Calculated properties

Calculations on Ga<sub>7</sub>P<sub>3</sub>N<sub>2</sub>Sb<sub>2</sub> [R3m] with PET-OMat-S (machine-learned potential) yield a volume of 20.3 Å³/atom.
Calculations on LaZrSb [P4/nmm] with r2SCAN+rVV10 yield an absorption of a small sphere in water (400 to 700 nm) of 15 μm²/μm³ and an absorption of a small sphere in water (700 to 1350 nm) of 7.3 μm²/μm³.
Calculations on CaZrN<sub>2</sub> [R-3m] with r2SCAN (remark: without LO-TO splitting) yield a highest zone-center phonon frequency of 615 cm-1.
With r2SCAN, we obtain for ZnSn<sub>2</sub>O<sub>5</sub> [Cmcm] a mean electron effective mass of 0.26 m_e.